First-principles data

Calculations on the (111) CaSn3 surface [Pm-3m] (outermost layer CaSn3, subsurface CaSn3) with r2SCAN yield a tensile surface stress averaged over directions of 0.6 N/m.
Calculations on CaLaRu6B4 [Pmmm] with r2SCAN yield a log moment slope with log volume of 9.29 and a hydrostatic bulk modulus of 216 GPa.